Formula	Space group	System	Functional	Remark	Result
PuThNa$_{2}$Te$_{4}$	P2/m, #10	-	r²SCAN+rVV10	-	net magnetization 0.74 μB/atom
AlPt$_{2}$Mg$_{2}$	Immm, #71	-	r²SCAN	-	mean atomic volume 17.2 Å³ per atom
Hg2ZnTe3	Immm	-	OFR2	doubtful: it includes the strain energy of another functional's geometry	ΔE$_{f}$ -0.10 eV/atom
NbSn$_{3}$TiS$_{10}$	P3m1, #156	neutral missing tin atom (v$_{Sn}$) (site 1 of 3), 45-atom cell, from the pure elements	HSE06+D3(BJ)	doubtful: it includes the strain energy of another functional's geometry	formation energy E$_{f}$ 8.01 eV
UThRb$_{2}$N$_{4}$	P2/m, #10	-	r²SCAN shifted to the HSE06 gap with spin–orbit coupling	-	long-wavelength refractive index 2.42; high-frequency dielectric constant ε$_{∞}$ 5.86; index of refraction at 589 nm 2.64; birefringence in the long-wavelength limit 0.423; birefringence at 589 nm 0.571; direct absorption onset at α = 1 μm⁻¹ 2.34 eV
AgLaSrSe$_{3}$	Cmcm, #63	neutral missing selenium atom (v$_{Se}$) (5-fold site), 36-atom cell	r²SCAN	-	maximum atomic displacement in the host lattice 0.876 Å
hafnon (HfSiO$_{4}$)	-	vacancy–hydrogen complex (v$_{Si}$–H$_{i}$)	HSE06	the host may rearrange around v_Si–H_i(+1)	spin magnetic moment in the +1 charge state 0 Bohr magnetons
HfGeO4	C2/c	N substituting for O, 1 in 16	MACE-MPA-0 (machine-learned potential)	-	ΔE$_{sub}$ 4.81 eV
Br5 Cs2 S1 Ta1	I4mm	-	DD-r²SCANH	-	calculated min. direct gap 4.218 eV
Bi$_{2}$SiO$_{5}$	Cmc2$_{1}$, #36	-	PBE0	-	mean atomic volume 14.1 Å³ per atom
Nb$_{7}$TaGa$_{8}$Ba$_{16}$O$_{48}$	P3m1, #156	-	r²SCAN	-	bulk elastic modulus 153 GPa
Co$_{2}$Ba$_{2}$As$_{2}$N	P$\bar{1}$, #2	-	r²SCAN	-	absolute value of the nuclear quadrupole coupling constant of cobalt 46.5 MHz; maximum cobalt nuclear quadrupole resonance (NQR) frequency 9.88 MHz; electric field gradient (EFG) V$_{zz}$ at arsenic nuclei 5.95 ×10²¹ V/m²; As quadrupolar asymmetry parameter η$_{Q}$ 0.87; absolute value of the nuclear quadrupole coupling constant of arsenic 44.7 MHz; maximum arsenic nuclear quadrupole resonance (NQR) frequency 25.0 MHz
VPt	P4/mmm	-1% uniaxial strain along [001]	HSE06	-	lowest ω$_{opt}$(Γ) (< 0 if imaginary) 180.1 cm-1
BaCu3Ga2	C2/m	-	r²SCAN	-	ΔE$_{f}$ -0.22 eV/atom
Tb2SiCl2	P-3m1	Fe on Tb's site	HSE06	4f levels left out	acceptor ionization energy (0/-1) 0.12 eV; (0/-1) thermodynamic transition level below the conduction band edge 0.07 eV
SnPdMgLi	P$\bar{4}$2m, #111	-	GGA-PBEsol	-	average DOS within approximately ±0.4 eV of the Fermi level 0.285 states/eV per atom; energy relative to the ordered F$\bar{4}$3m structure 52.04 meV per atom
BaAl2Se4	I4/m	-	r²SCAN+rVV10 shifted to the HSE06 gap	-	ordinary refractive index at 589 nm 2.36; refractive index for 589 nm light polarised parallel to the c-axis 2.43
WMnBaO$_{6}$	P312, #149	neutral interstitial helium (He$_{i}$), 27-atom cell, from the pure elements	WC	doubtful: it includes the strain energy of another functional's geometry	formation energy E$_{f}$ 0.42 eV
MgZnGeSiAs4	I-4	-	WC	-	average electron effective mass 0.06 m₀
PbK$_{6}$GeSe$_{6}$	Cm, #8	-	r²SCAN	-	orientationally averaged electronic relative permittivity ε$_{r}$,∞ 4.439; n$_{∞}$ (orientational average) 2.107
Bi$_{2}$SrO$_{4}$	R$\bar{3}$m, #166	-	r²SCAN+rVV10	-	electron effective mass m$_{n}$* (density of states) 5.1 m₀; conduction band effective density of states N$_{c}$ at 300 K 2.9e+20 per cm³; energy separation to the next conduction band 1.06 eV; hole effective mass m$_{h}$* 1.8 m₀; hole DOS mass m$_{dh}$ 6.5 m₀; 300 K effective density of valence-band states N$_{V}$ 4.2e+20 per cm³
GaPdMg$_{2}$	P6$_{3}$/mmc, #194	-	r²SCAN	-	unscreened Drude plasma energy 5.94 eV; smallest principal Drude plasma energy ħω_p 3.49 eV; lowest volume plasmon energy E$_{p}$ 14.13 eV; plasmonic quality factor −ε$_{1}$/ε$_{2}$ at 633 nm 0.16; solar absorptance of an opaque sample 36 %; fraction of daylight transmitted by a 10-nm-thick film 26 %
ScRbSSe	R3m, #160	on the lattice of KScSSe	DD-PBE0	-	calculated min. direct gap 3.335 eV
TiNbMnRu	P4mm	-	r²SCAN	-	partial DOS of Ti 3d states at E$_{F}$ per eV and Ti atom 0.19; partial DOS of Nb 4d states at E$_{F}$ per eV and Nb atom 0.22; partial DOS of Mn 3d states at E$_{F}$ per eV and Mn atom 0.23; partial DOS of Ru 4d states at E$_{F}$ per eV and Ru atom 0.16
GaZn$_{2}$PN$_{4}$	I$\bar{4}$, #82	interstitial hydrogen (H$_{i}$), in the growth that favours it most	r²SCAN with HSE06 band edges	-	formation energy E$_{f}$ of the defect with charge +1 for a Fermi level at the top of the valence band -0.26 eV; formation energy E$_{f}$ of the defect with charge -1 for a Fermi level at the top of the valence band 5.79 eV
RbLi6(BO3)2F	No. 62	-	r²SCAN	-	rms atomic displacement of rubidium per Cartesian direction at 0 K 0.055 Å; rms atomic displacement of lithium per Cartesian direction at 0 K 0.080 Å; rms atomic displacement of boron per Cartesian direction at 0 K 0.054 Å; rms atomic displacement of oxygen per Cartesian direction at 0 K 0.061 Å; rms atomic displacement of fluorine per Cartesian direction at 0 K 0.075 Å
LaI$_{3}$	Cmcm, #63	(021) surface, I-terminated, with La beneath, from the bulk band edges	HSE06	-	E$_{vac}$ − E$_{CBM}$ 4.00 eV
AgPtF$_{6}$	P$\bar{3}$1c, #163	-	r²SCAN	-	ΔE$_{f}$ -1.44 eV/atom
Cr$_{3}$Tl$_{2}$Se$_{6}$	C2/m, #12	-	r²SCAN	-	resistivity–mean free path product along the worst axis 71.7 ×10⁻¹⁶ Ω m²; transport spin polarization 27 %
Zn$_{2}$CuY$_{3}$	P4/mmm, #123	-	r²SCAN	-	nearest-neighbour Y–Cu distance 3.02 Å; nearest-neighbour Y–Zn distance 3.06 Å
PdZn3	I4/mmm	-	GGA-PBEsol	-	average DOS within approximately ±0.2 eV of the Fermi level 0.222 states/eV per atom; ⟨v$_{F}$⟩ 10.46 10⁵ m/s
SrGe$_{2}$P$_{2}$	R$\bar{3}$m, #166	at 600 K	r²SCAN+rVV10	-	κ$_{ph}$ ∥ a 3.3 W/m-K; lattice thermal conductivity along the b axis 3.3 W/m-K; phonon thermal conductivity parallel to c 1.7 W/m-K